Simulation summary

* MnSbO₃ in No. 62: HSE06 hybrid DFT band gap narrowing due to parallel spin alignment (HSE06) 0.21 eV, HSE06 band gap in the ferromagnetic state 2.34 eV